Simulation summary

- permingeatite (Cu3SbSe4), neutral point defect V_Se, selenium-rich environment: r2SCAN unrelaxed formation energy E_f 2.07 eV, Δμ_tot 0.0 μB
- Co2LaAsN (space group Cmcm, #63), neutral point defect V_La, lanthanum-rich environment: r2SCAN unrelaxed formation energy E_f 5.27 eV, Δμ_tot 0.0 μB
- rocksalt lead telluride (space group Fm-3m, #225), neutral point defect V_Pb, lead-rich environment: r2SCAN+rVV10 unrelaxed formation energy E_f 2.29 eV, Δμ_tot 0.0 μB
- ordered ZnTe0.2Se0.8 (space group I-4m2, #119), neutral point defect V_Zn, lattice site 4e, (x, y, z) = (0, 0, 0.19), at the Zn-rich chemical potential: r2SCAN unrelaxed formation energy E_f 3.10 eV, Δμ_tot 0.0 μB